PbYBiZrO<sub>6</sub> (Pc) / HSE06 with spin-orbit coupling / HSE06 band-gap energy (SOC included) 2.49 eV / spin splitting at the top of the valence band with the HSE06 hybrid functional 8 meV / spin splitting at the bottom of the conduction band with the HSE06 hybrid functional 249 meV / coefficient of the k-linear term in the conduction-band-edge spin splitting calculated with HSE06 1.35 eV Å / proportion of Rashba-type spin texture at the CB edge calculated with HSE06 100 % / uniaxial spin fraction at the CB edge (HSE06) 51 %